First-principles data

Formula; Symmetry; Case; Functional; Result
ordered CoSi0.5Ge0.5; Pm, No. 6; (4,4) superlattice; PBEsol; density of states within about 0.4 eV of the Fermi energy 0.613 states/eV per atom
ZrNbSi; I4/mmm; (110) surface; PBEsol; surface energy per unit area 2.3 J m-2
MgLuPd4In2; R-3m, No. 166; +1.5% uniaxial deformation along [0001], cell otherwise fixed; PBEsol; "density of states within about 0.2 eV of the Fermi energy 0.376 states/eV per atom; strain energy per atom 2.373 meV/atom; uniaxial stress σ (positive in tension) 2.893 GPa"
Mo3Ru2Cu; P4/mmm, No. 123; -; rev-vdW-DF2; calculated band-gap energy 0.0 eV
VPb2Cl6; C2/m, No. 12; -; HSE12s; largest single-site spin moment (m_max) 2.655 μ_B
AgSnF5; C2/c; electrons; r2SCAN + spin-orbit coupling; "maximum S²σ/τ at 300 K 3.1 ×10¹⁰ W/(m K² s); maximum S²σ/τ at 600 K 8.5 ×10¹⁰ W/(m K² s); maximum S²σ/τ at 900 K 15 ×10¹⁰ W/(m K² s)"
Au3Ta7O19; P63/m, No. 176; shells: Au 5d O 2p; PBEsol-1/2 on Au 5d and O 2p; difference between the direct and fundamental band gaps (PBEsol-1/2 on Au 5d and O 2p) 0.00 eV
CsGeO6I; P312, No. 149; -; PBEsol; "GH 26.87 GPa; VRH Young's modulus 69.80 GPa; single-crystal elastic constant C11 160.5 GPa; single-crystal elastic constant C12 70.69 GPa; single-crystal elastic constant C13 18.32 GPa"